Crystal & Space group & Functional & εs \\
\hline
orthorhombic H2Li2OS & Pmn21, orthorhombic & N12 & 6.5 \\